Compound; Space group; Functional; Cell volume V [Å³]; Number of atoms in the cell; Volume per atom [Å³]
cubic Pd2ZnIn; Fm-3m; DFT-r2SCAN; 252.0; 16; 15.75